{"formula": "La5YIn3", "sg": "P63/mcm", "xc": "r2SCAN", "density of electronic states at ε_F [per eV per atom]": 1.02}
{"formula": "half-Heusler TiFeTe", "xc": "r2SCAN", "D_calc [g/cm³]": 7.71, "formation energy ΔE_cp relative to the most competing phases [meV/atom]": 153, "cohesive energy per atom [eV/atom]": 4.28}
{"formula": "α-TiCl3", "case": "on the lattice of VCl3", "xc": "r2SCAN+rVV10", "total magnetic moment per atom [Bohr magnetons per atom]": 0.25}
{"formula": "Ba2HgAsSb", "sg": "P21/m", "case": "(100) surface, 15.3 Å film", "xc": "PBEsol", "E_vac − E_VBM [eV]": 3.06}